First-principles data

With PBE, we obtain for ordered KTa₀.₅Nb₀.₅O₃ [#5] a unit cell volume of 323.6 Å³ and a number of atoms in the cell of 20.
With PW91, we obtain for CdSnPSb [R3m] a unit cell volume (hexagonal axes, Z = 3) of 382.1 Å³ and a volume per atom of 31.84 Å³.
Calculations on Fe₉Hf₂Y [#166] with r2SCAN yield a unit cell volume (hexagonal axes, 36 atoms) of 520.6 Å³.
With r2SCAN, we obtain for Cs2NaInBr6 [Fm-3m] a unit cell volume of 1396 Å³ and a number of atoms in the cell of 40.
With r2SCAN, we obtain for rubidium silicofluoride (Rb₂SiF₆) [#186] a unit cell volume (Z = 2) of 281.2 Å³ and a volume per atom of 15.62 Å³.
Calculations on Ir₃Mg [#44] with r2SCAN yield a unit cell volume (8 atoms) of 115.1 Å³ and a volume per atom of 14.39 Å³.
With PBEsol, we obtain for RhTiCaP₂ [#119] a unit cell volume of 165.2 Å³, a number of formula units Z of 2 and a volume per atom of 16.52 Å³.
With r²SCANh, we obtain for MoTiPbO₆ [#143] a unit cell volume of 124.6 Å³ and a number of atoms in the cell of 9.
Calculations on In11Ga12Ge2P23 [P3m1] with HSE06 yield a unit cell volume of 1099 Å³ and a number of formula units Z of 1.
With r²SCAN+rVV10, we obtain for Ti2Ni3Bi3 [Cm] a unit cell volume (Z = 4) of 637.4 Å³ and a volume per atom of 19.92 Å³.
Calculations on ZnCd₂SeTe₂ [#119] with r2SCAN yield a unit cell volume of 370.6 Å³ and a number of atoms in the cell of 12.
With LDA, we obtain for Ag2AlGaS4 [I-4] a unit cell volume of 324.8 Å³ and a number of atoms in the cell of 16.